First-principles data

Compound; Symmetry; Theory; Refraction index; n_max − n_min
NiO₆V₂; #12; HSE06, on the structure from r²SCAN+U, of the electrons alone, at long wavelengths; 2.233; 0.214